First-principles data

BeCs3I5 [I4/mcm] by DFT-HSE06 -> unit cell volume (36 atoms) 1727 Å³
K3ZrBBr10 [R3m] by DFT-r2SCAN -> unit cell volume (hexagonal axes) 1854 Å³, number of atoms in the cell 45
Ca2Pt4Sn3Sb [P-4m2] by DFT-r2SCAN -> unit cell volume 225.6 Å³, number of formula units Z 1, volume per atom 22.56 Å³
SnSi2CO8 [P-4m2] by SevenNet-0 (machine-learned potential) -> unit cell volume (Z = 1) 210.4 Å³
Cr2Y2S5 [P21] by r2SCAN+rVV10 -> unit cell volume 354.8 Å³, number of atoms in the cell 18
PdW3Ge2Si3 [Fmm2] by DFT-PBE -> unit cell volume 531.1 Å³, number of formula units Z 4
ZrCoGe [Pnma] by DFT-r2SCAN -> unit cell volume (12 atoms) 187.3 Å³
AlAu2 [C2/m] by DFT-r2SCAN -> unit cell volume (Z = 4) 205.3 Å³, volume per atom 17.11 Å³
Nb2Mg3Se8 [C2/m] by DFT-r2SCAN -> unit cell volume 665.8 Å³, number of atoms in the cell 26
Ga2CdTi [P4/mmm] by DFT-HSE06 -> unit cell volume 67.10 Å³, number of atoms in the cell 4
TaCr2Mn [F-43m] by DFT-HSE06 -> unit cell volume 202.2 Å³, number of atoms in the cell 16
Li2NbVS4 [Amm2] by MACE-MPA-0 (machine-learned potential) -> unit cell volume (Z = 2) 249.9 Å³
SnLiF5 [C2/c] by DFT-r2SCAN -> unit cell volume (Z = 4) 388.6 Å³
antifluorite Sr2Si by DFT-HSE06 -> unit cell volume (12 atoms) 444.0 Å³
InTi2C [R3m] by DFT-r2SCAN -> unit cell volume (hexagonal axes) 180.4 Å³, number of formula units Z 3, volume per atom 15.03 Å³
In2PAs [R3m] by PET-OMAD-S (machine-learned potential) -> unit cell volume (hexagonal axes) 321.5 Å³, number of formula units Z 3
In12C2P3N [P1] by MACE-MPA-0 (machine-learned potential) -> unit cell volume 388.7 Å³, number of formula units Z 1
Au3CsSe2 [P-3m1] by DFT-PBE -> unit cell volume 207.3 Å³, number of formula units Z 1
Pt3Rb2Te4 [Fmmm] by DFT (LDA) -> unit cell volume (36 atoms) 1055 Å³
RhCo7W [Imm2] by DFT-PBEsol -> unit cell volume (18 atoms) 201.0 Å³
Ir2Ta [Cmcm] by optPBE-vdW -> unit cell volume (Z = 4) 189.5 Å³, volume per atom 15.79 Å³
MoCeO4Cl [Pc] by r2SCAN+U -> unit cell volume (Z = 4) 443.0 Å³
alpha-Ti3SiC2 by r2SCAN, at 300 K with vibrations -> unit cell volume (Z = 2) 145.6 Å³
TiOBr2 [C2/m] by HSE06+D3 -> unit cell volume 336.0 Å³, number of atoms in the cell 16
Cd2OTe [I-42d] by DFT-r2SCAN -> unit cell volume (16 atoms) 380.6 Å³
CaAs2O6 [P-31m] by DFT (LDA) -> unit cell volume (9 atoms) 100.0 Å³, volume per atom 11.11 Å³
GaAgHf [Amm2] by HSE03 -> unit cell volume (Z = 2) 108.6 Å³
Al3PAs2 [Cmc21] by DFT-PBEsol -> unit cell volume (Z = 4) 530.4 Å³, volume per atom 22.10 Å³
Nb2V9 [C2/m] by PET-MAD-S 1.6 (machine-learned potential) -> unit cell volume 317.8 Å³, number of formula units Z 2
SnZrSe4 [Pmn21] by r2SCAN+D3(BJ) -> unit cell volume (12 atoms) 315.5 Å³
Ni2PtFe [Pmmm] by PET-OMat-S (machine-learned potential) -> unit cell volume 49.60 Å³, number of formula units Z 1
Nb2ZrCN2 [P-3m1] by DFT-PBEsol -> unit cell volume 66.61 Å³, number of atoms in the cell 6